Calculated properties

TASK run on rock salt MgTe finished: calculated E_g^dir − E_g (TASK) = 1.95 eV
TASK run on wurtzite GaP [P6_3mc] finished: calculated E_g^dir − E_g (TASK) = 0.00 eV
TASK run on rhombohedral Cs3(CO3)F [R-3c] finished: calculated E_g^dir − E_g (TASK) = 0.00 eV
TASK run on tetragonal BeCdSn2P4 [I-4] finished: calculated E_g^dir − E_g (TASK) = 0.12 eV